Simulation summary

When Na4V2O7 (space group C2/m) is calculated with r2SCAN + spin-orbit coupling, the r2SCAN gap with SOC is 3.71 eV.

We ran r2SCAN + spin-orbit coupling on Cs2CuScBr6 (space group Fm-3m) and found that its r2SCAN gap with SOC is 2.01 eV.

We ran r2SCAN + spin-orbit coupling on C4H3FN2O2 (space group P2_1/c) and found that its r2SCAN gap with SOC is 3.51 eV.

We ran r2SCAN + spin-orbit coupling on Au3NbTe2Se2 (space group Cmm2) and found that its r2SCAN gap with SOC is 1.01 eV.

We ran r2SCAN + spin-orbit coupling on Rb3AcO3 (space group Imma) and found that its r2SCAN gap with SOC is 1.02 eV.